compound; space group; system; theory; result
Ga₄AlAs₂Bi₃; Imm2; -; HISS; density of states within about 0.2 eV of the Fermi level 0.007 states/eV per atom
YLaRu₂Sn₂; P4mm; cell parameters taken from CaLaRu₂Sn₂; DFT (PBEsol); "density of states within about 0.2 eV of the Fermi level 0.738 states/eV per atom; Drude plasma energy (mean over directions) 2.659 eV; Drude plasma energy (in the basal plane) 2.768 eV; Drude plasma energy (along c) 2.429 eV; resistivity times mean free path, ρλ (mean over directions) 21.45 10⁻¹⁶ Ω m²; resistivity times mean free path, ρλ (in the basal plane) 19.05 10⁻¹⁶ Ω m²"